DFT results

PET-OMat-S (machine-learned potential) run on A15 Ti3Hg finished: volume of the unit cell (8 atoms) = 140.6 Å³